First-principles data

crystal, space group, functional, result
Zr₃S, "Cmcm, No. 63", DFT (r2SCAN), unscreened free-carrier plasma energy ħω_p 2.62 eV; lowest principal unscreened plasma frequency 2.41 eV; ħω of the lowest plasmon 7.79 eV; fraction of incident sunlight absorbed by an opaque specimen 42 %; visible light transmittance of a 10 nm film 21 %; spectral width of the hyperbolic regime 0.00 eV
Rh₂PtSn₄, "R3̄m, No. 166", DFT (r2SCAN), unscreened free-carrier plasma energy ħω_p 5.67 eV; lowest principal unscreened plasma frequency 3.80 eV; ħω of the lowest plasmon 15.27 eV; plasmonic figure of merit −ε′/ε″ at 633 nm 0.05; fraction of incident sunlight absorbed by an opaque specimen 40 %; visible light transmittance of a 10 nm film 32 %
Ti3Rh4In, Pmma, DFT (r2SCAN), unscreened free-carrier plasma energy ħω_p 2.86 eV; lowest principal unscreened plasma frequency 1.75 eV; ħω of the lowest plasmon 12.11 eV; fraction of incident sunlight absorbed by an opaque specimen 46 %; visible light transmittance of a 10 nm film 23 %; spectral width of the hyperbolic regime 0.00 eV
Sr₂PdIn₃, "Cm, No. 8", DFT (r2SCAN), unscreened free-carrier plasma energy ħω_p 3.25 eV; lowest principal unscreened plasma frequency 2.23 eV; ħω of the lowest plasmon 10.88 eV; plasmonic figure of merit −ε′/ε″ at 633 nm 0.19; fraction of incident sunlight absorbed by an opaque specimen 41 %; visible light transmittance of a 10 nm film 26 %